DFT results

- CuCrTeO6 (P4_2nm): r²SCAN+U net magnetic moment 0.1 μB per atom
- Ba2MnNbS6 (R-3m): r2SCAN net magnetic moment 0.0 μB per atom
- ZrCo4Ge6 (I-42m): r2SCAN net magnetic moment 0.1 μB per atom
- KLiCe2Se4 (Cmcm): r²SCAN+rVV10 net magnetic moment 0.0 μB per atom
- Ba6PdBi2 (P-62m): r²SCAN+rVV10 (remark: the magnetic order is undecided) net magnetic moment 0.1 μB per atom
- K4Y3PaTe8 (R-3m): r²SCAN+rVV10 net magnetic moment 0.0 μB per atom
- NaLa4Pd15 (R-3m): r2SCAN net magnetic moment 0.0 μB per atom
- CsRbRhCl4Br2 (I-4m2): LDA net magnetic moment 0.1 μB per atom
- Cs2Rb3F6 (C2/m): r2SCAN net magnetic moment 0.1 μB per atom
- B4 magnesium monosulfide: r²SCAN+rVV10 net magnetic moment 0.0 μB per atom
- K2InNpBr6 (P21/c): r²SCAN+U net magnetic moment 0.4 μB per atom
- Sc3MgO (Cm): r2SCAN net magnetic moment 0.0 μB per atom
- TiVMn2S8 (P-1): HSE06 net magnetic moment 0.6 μB per atom
- SmNiH4 (Cmcm): r2SCAN (remark: 4f moments left out) net magnetic moment 0.0 μB per atom
- HgZr5N4 (R-3m): revTPSS net magnetic moment 0.0 μB per atom
- ThMnSi (P4/nmm): r2SCAN net magnetic moment 0.0 μB per atom